Simulation summary

## Ho2NiB4O10 [P21/c, no. 14]
r2SCAN+U results
hole effective density of states (Nv) at 300 K: 2.1e+20 cm^-3
ΔE to next VB (same spin): 0.00 eV
ΔE to VB top of opposite spin: 0.40 eV

## NaEuSiO4 [Pnma, no. 62]
DFT-r2SCAN results
hole effective density of states (Nv) at 300 K: 6.5e+19 cm^-3
ΔE to next VB (same spin): 0.00 eV
ΔE to VB top of opposite spin: 0.55 eV

## Hg3MnS2F6 [P-3m1]
r2SCAN+U+rVV10 results
hole effective density of states (Nv) at 300 K: 2.2e+20 cm^-3
ΔE to next VB (same spin): 0.00 eV
ΔE to VB top of opposite spin: 0.16 eV

## Ra2AmSnO6 [Fm-3m, no. 225]
DFT-r2SCAN results
hole effective density of states (Nv) at 300 K: 4.9e+19 cm^-3
ΔE to next VB (same spin): 0.36 eV
ΔE to VB top of opposite spin: 1.29 eV

## ytterbium tantalate [C2/c, no. 15]
DFT-r2SCAN results
hole effective density of states (Nv) at 300 K: 1.1e+20 cm^-3
ΔE to next VB (same spin): 0.01 eV
ΔE to VB top of opposite spin: 0.28 eV

## AcNiTcO6 [P312, no. 149]
r2SCAN+U results
hole effective density of states (Nv) at 300 K: 1.5e+20 cm^-3
ΔE to next VB (same spin): 0.00 eV
ΔE to VB top of opposite spin: 0.50 eV

## CeHS [P63/mmc, no. 194]
DFT-r2SCAN results
hole effective density of states (Nv) at 300 K: 4.2e+20 cm^-3
ΔE to next VB (same spin): 0.06 eV
ΔE to VB top of opposite spin: 2.24 eV

## Na2Y2PaS6 [C2/m, no. 12]
r2SCAN+rVV10 results
hole effective density of states (Nv) at 300 K: 8.9e+20 cm^-3
ΔE to next VB (same spin): 2.28 eV
ΔE to VB top of opposite spin: 2.28 eV

## Ba3UZr2O9 [P-3m1, no. 164]
r2SCAN+U results
hole effective density of states (Nv) at 300 K: 1.4e+20 cm^-3
ΔE to next VB (same spin): 0.39 eV

## CrF3·3H2O [R3m]
r2SCAN+U+rVV10 results
hole effective density of states (Nv) at 300 K: 9.4e+20 cm^-3
ΔE to next VB (same spin): 0.19 eV
ΔE to VB top of opposite spin: 1.63 eV